DFT results

W(110)/B-type pentoxide-type Ta2O5(110)
functional: r2SCAN+rVV10
spacing: 1.63 Å

Pt3Sn(111)/olivine-type Mg2SiO4(100)
functional: r2SCAN+rVV10
spacing: 2.27 Å